{"compound": "LiAc₄HgGe₂", "space_group": "R3̄m", "method": "PET-OMat-S (machine-learned potential)", "conventional cell volume (hexagonal axes, Z = 3) [Å³]": 746.1, "volume per atom [Å³]": 31.09}